Calculated properties

## aluminum orthotantalate (AlTaO4) (P-4m2, No. 115)
DFT (PBEsol) results
volume of the conventional unit cell (Z = 1): 58.48 Å³

## Fe4Co3Ni (I4/mmm, No. 139)
EAM (force field) results
volume of the conventional unit cell (Z = 2): 182.6 Å³

## SrCu2Sb2 (I4/mmm)
r2SCAN meta-GGA results
volume of the conventional unit cell: 230.3 Å³
number of formula units Z: 2

## Mn2Rh9Cu (P4/mmm, No. 123)
r2SCAN meta-GGA results
volume of the conventional unit cell (Z = 1): 162.7 Å³

## WVN (C2/m, No. 12)
SevenNet-0 (machine-learned potential) results
volume of the conventional unit cell: 137.5 Å³
number of atoms in the cell: 12

## EuCr4Tl8 (I4/mmm, No. 139)
PBE+U results
volume of the conventional unit cell: 647.7 Å³
number of formula units Z: 2

## In2GaAlAs4 (Pm, No. 6)
SevenNet-0 (machine-learned potential) results
volume of the conventional unit cell: 213.1 Å³
number of atoms in the cell: 8
volume per atom: 26.64 Å³

## CaAuAg3 (I4mm)
r2SCAN meta-GGA results
volume of the conventional unit cell (10 atoms): 214.6 Å³

## bismuth oxytelluride (Bi2O2Te) (I4/mmm, No. 139)
DFT (PBE) results
volume of the conventional unit cell: 209.0 Å³
number of formula units Z: 2
volume per atom: 20.90 Å³

## TlCrF6 (R-3, No. 148)
r²SCAN+rVV10 results
volume of the conventional unit cell (hexagonal axes, Z = 3): 308.8 Å³

## AgZn3 (P-6m2, No. 187)
PET-OMAD-S (machine-learned potential) results
volume of the conventional unit cell (Z = 1): 58.42 Å³

## zincblende lead monosulfide
PET-OMat-S (machine-learned potential) results
volume of the conventional unit cell (Z = 4): 291.4 Å³

## MgCu4Tl (F-43m)
WC results
volume of the conventional unit cell (24 atoms): 345.6 Å³

## Sr2CuPdO4 (P2_1/m, No. 11)
r2SCAN meta-GGA results
volume of the conventional unit cell (Z = 2): 235.5 Å³
volume per atom: 14.72 Å³

## δ-Pd2Al3 (P-3m1, No. 164)
DFT (PBEsol) results
volume of the conventional unit cell: 78.89 Å³
number of formula units Z: 1
volume per atom: 15.78 Å³

## BaSr2O3 (C2/c)
MACE-MPA-0 (machine-learned potential) results
volume of the conventional unit cell (Z = 4): 455.1 Å³

## V3Te (Pm-3n)
WC results
volume of the conventional unit cell: 116.7 Å³
number of atoms in the cell: 8

## LiLa4PdO8 (Cmmm, No. 65)
r2SCAN meta-GGA results
volume of the conventional unit cell: 408.5 Å³
number of formula units Z: 2

## RbLiSe (P4/nmm, No. 129)
PET-OMAD-S (machine-learned potential) results
volume of the conventional unit cell: 154.7 Å³
number of atoms in the cell: 6

## CsMg2Ca2As3 (Pmmm)
PET-MAD-S 1.6 (machine-learned potential) results
volume of the conventional unit cell (8 atoms): 252.2 Å³

## NbWIr2 (P4/mmm, No. 123)
r2SCAN meta-GGA results
volume of the conventional unit cell (Z = 1): 61.36 Å³

## CaZn2O3 (Immm)
rigid-ion Morse (force field) results
volume of the conventional unit cell (12 atoms): 133.4 Å³
volume per atom: 11.12 Å³

## BaCa2As2 (P-3m1, No. 164)
PET-MAD-S 1.6+D3(BJ) (machine-learned potential) results
volume of the conventional unit cell (Z = 1): 161.7 Å³

## Be2Ge2BiSb3 (C2, No. 5)
MACE-MPA-0 (machine-learned potential) results
volume of the conventional unit cell (Z = 2): 425.3 Å³